RbH₂PO₄·H₂O (P2₁/c, #14) / HSE06 / calculated least direct gap 7.21 eV / calculated band gap with spin-orbit coupling 7.18 eV
EuCu₅ (P6/mmm, #191) / r²SCAN / colour CIELAB (L*) 82 / colour CIELAB (a*) 1 / colour CIELAB (b*) 5 / colour CIELAB (C*) 5
C₃H₉Cl₂CuNO₂ (P2₁/c, #14) / r2SCAN+rVV10 / quadrupole coupling size (Cu) 75.5 MHz / highest NQR line (Cu) 37.8 MHz
CaCo₁₂O₁₉ (P6₃/mmc, #194) / r2SCAN+U / nearest neighbours (Co–O) 1.84 Å / nearest neighbours (Ca–O) 2.54 Å